DFT results

When Al5P2As2Bi (R3m, #160) is calculated with optB88-vdW, the unit-cell volume (hexagonal axes, 30 atoms) is 719.2 Å³ and the volume per atom is 23.97 Å³.
When ordered Ge0.75Si0.25 (Pmc21, #26) is calculated with HSE06, the unit-cell volume is 177.0 Å³ and the number of atoms in the cell is 8.
We ran r2SCAN on KAlF4 (P21/m) and found that its unit-cell volume (Z = 4) is 326.6 Å³.
When Fe24BP11 (P-62m, #189) is calculated with r2SCAN, the unit-cell volume (36 atoms) is 390.2 Å³.
When Ta2HfC3 (Immm, #71) is calculated with HSE06, the unit-cell volume (Z = 2) is 137.1 Å³ and the volume per atom is 11.42 Å³.
When Zn3Be2S3Se2 (R3m, #160) is calculated with PET-OMat-S (machine-learned potential), the unit-cell volume (hexagonal axes) is 573.6 Å³ and the number of atoms in the cell is 30.
We ran PBEsol on Ta2SrSi2C (P4/mmm, #123) and found that its unit-cell volume (Z = 1) is 104.9 Å³.
We ran PET-OMat-S (machine-learned potential) on RhZrTa4 (P4/mmm, #123) and found that its unit-cell volume is 109.5 Å³ and its number of formula units Z is 1.